Computed values

Formula	Space group	Case	Theory	Orientation-averaged phonon thermal conductivity at T = 300 K from r²SCAN+U Boltzmann transport calculations [W m-1 K-1]	Lattice thermal conductivity κ$_{l}$ along the lowest-conductivity direction, calculated with r²SCAN+U at 300 K [W m-1 K-1]	κ$_{L}$,max/κ$_{L}$,min (r2SCAN+U, 300 K)	Mean relative phonon linewidth at 300 K (r2SCAN+U) [%]	κ$_{C}$/(κ$_{P}$ + κ$_{C}$) at T = 300 K (r2SCAN+U phonon BTE) [%]
LiCuO$_{2}$	C2/m, No. 12	temperature: 300	Boltzmann equation in r2SCAN+U	15.54	5.80	5.7	3.5	2.02